First-principles data

r2SCAN+rVV10 predicts that YbOBr (space group P4/nmm) has a stiffness coefficient c11 of 161 GPa, a stiffness coefficient c12 of 38.1 GPa, a stiffness coefficient c13 of 18.0 GPa, a stiffness coefficient c33 of 31.6 GPa, a stiffness coefficient c44 of 16.4 GPa and a stiffness coefficient c66 of 49.4 GPa.

r²SCAN predicts that yttrium platinum antimonide (space group F-43m) has a stiffness coefficient c11 of 177 GPa, a stiffness coefficient c12 of 72.7 GPa and a stiffness coefficient c44 of 53.1 GPa.

r²SCAN predicts that cherepanovite (rhodium monoarsenide) has a stiffness coefficient c44 of 76.6 GPa, a stiffness coefficient c55 of 81.7 GPa and a stiffness coefficient c66 of 74.5 GPa.

r²SCAN gives Dion–Jacobson CsNdTa₂O₇ (space group P4/mmm) a stiffness coefficient c11 of 263 GPa, a stiffness coefficient c12 of 14.2 GPa, a stiffness coefficient c13 of 45.9 GPa, a stiffness coefficient c33 of 96.6 GPa, a stiffness coefficient c44 of 26.5 GPa and a stiffness coefficient c66 of 64.9 GPa.

r2SCAN+rVV10 gives C₈H₁₆N₂O₂ (space group P2₁/c) a stiffness coefficient c44 of 9.3 GPa, a stiffness coefficient c55 of 4.8 GPa, a stiffness coefficient c66 of 3.6 GPa, a stiffness coefficient c15 of 0.4 GPa, a stiffness coefficient c25 of -1.6 GPa and a stiffness coefficient c35 of 1.2 GPa.

r²SCAN predicts that RbNaZn2P2 (space group P-3m1) has a stiffness coefficient c11 of 133 GPa, a stiffness coefficient c12 of 36.2 GPa, a stiffness coefficient c13 of 12.8 GPa, a stiffness coefficient c33 of 48.9 GPa, a stiffness coefficient c44 of 18.8 GPa and a stiffness coefficient c14 of 5.3 GPa.

r²SCAN predicts that NiPtZn (space group Cm) has a stiffness coefficient c11 of 288 GPa, a stiffness coefficient c12 of 171 GPa, a stiffness coefficient c13 of 132 GPa, a stiffness coefficient c22 of 263 GPa, a stiffness coefficient c23 of 163 GPa and a stiffness coefficient c33 of 282 GPa.

r2SCAN+rVV10 gives Y₆Bi₂As₃Te (space group C2/m) a stiffness coefficient c44 of 73.7 GPa, a stiffness coefficient c55 of 41.2 GPa, a stiffness coefficient c66 of 37.4 GPa, a stiffness coefficient c15 of 16.5 GPa, a stiffness coefficient c25 of -10.1 GPa and a stiffness coefficient c35 of -7.9 GPa.